crystal; symmetry; functional; remark; result
Cu₂Al₃; No. 164; r2SCAN; -; "conventional cell volume 72.70 Å³; number of atoms in the cell 5; volume per atom 14.54 Å³"
Rb₂H₂Te; No. 15; r2SCAN; -; "conventional cell volume (Z = 4) 623.7 Å³; volume per atom 31.19 Å³"
AlGa3Se4; C2; HSE06; -; "conventional cell volume 387.2 Å³; number of atoms in the cell 16"
BaPdHgGa; R3m; WC; -; conventional cell volume (hexagonal axes, 12 atoms) 303.1 Å³
NbTi2SiC4; P3m1; MACE-MPA-0 (machine-learned potential); -; "conventional cell volume 101.8 Å³; number of atoms in the cell 8"
Ti₃W₃Al₂; No. 155; EAM (force field); -; "conventional cell volume (hexagonal axes) 417.2 Å³; number of atoms in the cell 24"
BaGa₂O₄; No. 173; r2SCAN; -; "conventional cell volume (56 atoms) 878.6 Å³; volume per atom 15.69 Å³"
CaAl2Si2-type BaMg2As2; P-3m1; PET-OMAD-S (machine-learned potential); -; "conventional cell volume (5 atoms) 132.5 Å³; volume per atom 26.50 Å³"
CuInSnS₄; No. 82; LDA; -; "conventional cell volume 309.8 Å³; number of formula units Z 2"
Ba₂TeSe; No. 160; r2SCAN+rVV10; -; "conventional cell volume (hexagonal axes) 473.8 Å³; number of formula units Z 3; volume per atom 39.48 Å³"
SrPtGe₃; No. 107; PET-OMat-S (machine-learned potential); -; conventional cell volume (10 atoms) 211.5 Å³
In₅AlAs₄Sb₂; No. 6; PBEsol; -; "conventional cell volume 353.0 Å³; number of formula units Z 1"
Cs₂KRhH₆; No. 225; LDA; -; "conventional cell volume 634.0 Å³; number of formula units Z 4"
Hg₂GeSe₄; No. 82; CHGNet 0.3.0+D3(BJ) (machine-learned potential); -; "conventional cell volume (Z = 2) 369.9 Å³; volume per atom 26.42 Å³"
Ti3Ag4; I4/mmm; r2SCAN; -; conventional cell volume (Z = 2) 236.5 Å³
BaH2; Pnma; BLYP; -; "conventional cell volume (Z = 4) 234.0 Å³; volume per atom 19.50 Å³"
UGe₂; No. 65; PBEsol; -; conventional cell volume (12 atoms) 229.9 Å³
Fe; Fm-3m; LDA; doubtful; "conventional cell volume 38.61 Å³; number of atoms in the cell 4"
Hg₃MgS₄; No. 38; HSE06; -; conventional cell volume (16 atoms) 403.0 Å³
B₅PAs₂Sb₂; No. 44; PET-OMat-S (machine-learned potential); -; "conventional cell volume (Z = 2) 303.8 Å³; volume per atom 15.19 Å³"
SiGe; No. 45; r2SCAN; -; conventional cell volume (16 atoms) 313.5 Å³
ThUSi; No. 129; r2SCAN; -; "conventional cell volume 145.6 Å³; number of formula units Z 2"
GeC; No. 12; r2SCAN+rVV10; -; conventional cell volume (Z = 80) 2571 Å³
TaCuAl; No. 74; HSE06; -; conventional cell volume (Z = 4) 173.5 Å³
NiCu₃; No. 139; EAM (force field); -; conventional cell volume (16 atoms) 185.7 Å³
TiCoAl₂; No. 123; PBEsol; -; "conventional cell volume (4 atoms) 54.55 Å³; volume per atom 13.64 Å³"
Mo₂MnVPt₄; No. 65; PET-OMat-S (machine-learned potential); -; conventional cell volume (16 atoms) 235.4 Å³
SiSn; No. 156; LDA; -; "conventional cell volume 159.1 Å³; number of atoms in the cell 6"
Ba3SrO4; Pm-3m; r2SCAN; -; "conventional cell volume 163.0 Å³; number of atoms in the cell 8"
TiRuNiAl; P4mm; r2SCAN; -; "conventional cell volume (Z = 1) 53.22 Å³; volume per atom 13.31 Å³"
HfTi4W; Cmmm; PET-MAD-S 1.6 (machine-learned potential); -; conventional cell volume (Z = 2) 216.2 Å³
rock-salt CdO; -; rev-vdW-DF2; -; conventional cell volume (Z = 4) 106.8 Å³